Simulation summary

Compound & Space group & System & Functional & Remark & Result \\
\hline
K2ErIO6 & R-3m & - & r2SCAN shifted to the HSE06 gap & - & ordinary refractive index at 589 nm 1.75; refractive index nc at 589 nm 1.79 \\
PdHf & Pm3̄m & (111) surface plane, terminated by half a plane of Hf over Pd & r²SCAN & - & half the trace of the surface stress tensor (tensile positive) 1.2 N/m \\
CrSrNaF₆ & P2₁/c & - & r2SCAN+U & - & Sr quadrupolar coupling magnitude 37.1 MHz; highest Sr NQR frequency 6.13 MHz; Cr-site Vzz -0.61 ×10²¹ V/m²; ηQ(Cr) 0.76; Cr quadrupolar coupling magnitude 2.22 MHz; highest Cr NQR frequency 1.21 MHz \\
In₂O₃ (110) [Ia3̄]/BeS (110) [F4̄3m] heterojunction & - & - & r2SCAN+rVV10 with HSE06 band edges & - & valence band offset ΔEv (positive if lower in BeS) -2.17 eV; conduction band offset ΔEc (positive if lower in BeS) -3.65 eV \\
Ho2NiSi3 & P6/mmm & - & r²SCAN & 4f moments left out & net magnetization 0.00 μB/atom \\
Y2Sc2Sn2C & I4/mmm & - & r²SCAN & - & 400–700 nm absorption cross section per volume of a sphere in water in the small-particle limit 16 μm²/μm³; 700–1350 nm absorption cross section per volume of a sphere in water in the small-particle limit 4.0 μm²/μm³ \\
Zn₄BeSe₅ & I4̄ & in the BeCd₄Se₅ lattice & PBEsol+D3(BJ) & - & electron band mass 0.09 m_0 \\
Sn₂NbTi₃ & Cmmm & Sn-119 Mossbauer data & r²SCAN & - & Sn Mössbauer shift δ (w.r.t. CaSnO₃ or SnO₂) 1.62 mm/s; Mössbauer quadrupole splitting of tin -0.30 mm/s; Sn-site Vzz 3.67 ×10²¹ V/m²; ηQ(Sn) 0.08 \\
InCo₃N & Pm3̄m & - & r²SCAN & - & lowest Γ-point phonon frequency excluding acoustic modes (imaginary reported as negative) 164.9 cm⁻¹ \\
BaTi5O11 & P21/c & Ti vacancy, site 4e at 0.49 0.17 0.07, in the growth that favours it most & r2SCAN with HSE06 band edges & - & formation energy in the +2 charge state with the Fermi level at the valence band maximum 3.42 eV; formation energy in the +1 charge state with the Fermi level at the valence band maximum 4.47 eV; formation energy in the 0 charge state with the Fermi level at the valence band maximum 5.43 eV; formation energy in the -1 charge state with the Fermi level at the valence band maximum 6.88 eV; formation energy in the -3 charge state with the Fermi level at the valence band maximum 10.46 eV; formation energy in the -4 charge state with the Fermi level at the valence band maximum 11.90 eV \\
ZnPdCoSc & F4̄3m & - & r²SCAN & - & average atomic basin volume of scandium from Bader analysis 9.9 Å^3; average atomic basin volume of cobalt from Bader analysis 15.4 Å^3; average atomic basin volume of palladium from Bader analysis 20.0 Å^3; average atomic basin volume of zinc from Bader analysis 13.6 Å^3 \\
Ir₃Ni & P6̄m2 & - & r²SCAN & - & average Bader charge of Ni 0.30 e; average Bader charge of Ir -0.10 e \\
SrMg2Ti2O7 & Imm2 & - & PET-OMat-S+D3(BJ) (machine-learned potential) & - & V/N 11.2 Å³/atom \\
NaK₃Cs₂Br₆ & C2/m & - & r2SCAN+rVV10 & - & Cs-site Vzz 1.06 ×10²¹ V/m²; ηQ(Cs) 0.71; Cs quadrupolar coupling magnitude 0.088 MHz; highest Cs NQR frequency 0.018 MHz; Na-site Vzz -0.40 ×10²¹ V/m²; ηQ(Na) 0.45 \\
Al₂CuTi₃N & Fd3̄m & - & r²SCAN & metallic, and in good metals electrons carry most of the heat & Pugh's ratio B/G 1.30; longitudinal sound velocity 8.19 km/s; transverse wave speed cT 5.05 km/s; Debye-averaged speed of sound 5.57 km/s; ΘD 701 K; theoretical minimum κL 1.8 W/mK \\
LaAg2Ga & Amm2 & - & r²SCAN & - & G 23.7 GPa; tensile modulus 64.0 GPa; Poisson ratio 0.35; crystallographic density Dx 8.03 g/cm³; modulus of hydrostatic compression 72.4 GPa; AU 1.2 \\
Nb₅TiC₄ & C2/m & (001) surface plane, terminated by half a plane of Nb over Nb and C & r²SCAN & - & displacement of surface niobium atoms away from the middle of the slab -0.20 Å \\
MgSnP₂O₈ & C2/m & evaluated at temperature T = 600 K & r²SCAN & - & lattice heat conductivity 4.0 W/mK; isotopically pure lattice thermal conductivity 4.0 W/mK; κL at 100 nm grain size 3.3 W/mK; phononic thermal diffusivity 1.3 mm²/s; constant-volume heat capacity 3.13 MJ/(m³ K); anharmonic phonon line width in % of frequency (heat-capacity-weighted average) 3.4 \\
Bi₂Ag₂CaSr & P2₁/m & (211̄) surface plane & r2SCAN+rVV10 & - & E_surf 0.72 J/m2 \\
Sn₄NiSr & Cmcm & - & r²SCAN & - & hyperbolic bandwidth 0.00 eV; ⟨ε2^inter⟩ (800–2500 nm) 54 \\
TiMn₂Sr₃O₉ & P3̄m1 & - & r2SCAN+U & - & V/N 11.3 Å³/atom \\
Co₃Y₂Ge & P6₃/mmc & (101̄0) surface plane, 4.5 Å slab & r²SCAN & - & E_surf 1.16 J/m2 \\
Ag₆Na₄RbCsP₄ & P2/m & - & HSE & - & computed electronic band gap 1.17 eV \\
La2Bi & I4/mmm & - & r2SCAN+rVV10 & - & formation energy -0.93 eV per atom \\